Formula & Symmetry & System & Method & Remark & Thermopower S with 1e+18 carriers/cm³ at 600 K [μV K⁻¹] & Thermopower S with 1e+19 carriers/cm³ at 600 K [μV K⁻¹] & Thermopower S with 1e+20 carriers/cm³ at 600 K [μV K⁻¹] & Thermopower S with 1e+21 carriers/cm³ at 600 K [μV K⁻¹] \\
\hline
AuScSnTe3 & P21/m & holes & r2SCAN + spin-orbit coupling & The undoped crystal's own electrons and holes change the coefficient by 10 μV/K or more up to 10¹⁹ per cm³ at 600 K and up to 10²⁰ at 900 K, and the second set's often at heavier doping and lower temperature too. Those values hang on the gap, and on giving electrons and holes the same relaxation time. r2SCAN usually makes a gap too narrow. HSE06 gives these bands a gap of 0.54 eV & 96 & 270 & 197 & 45 \\
half-Heusler TaPtGa & - & valence-band holes & r2SCAN + spin-orbit coupling & The undoped crystal's own electrons and holes change the coefficient by 10 μV/K or more up to 10¹⁸ per cm³ at 900 K, and the second set's often at heavier doping and lower temperature too. Those values hang on the gap, and on giving electrons and holes the same relaxation time. HSE06 gives these bands a gap of 1.49 eV & 666 & 469 & 277 & 127 \\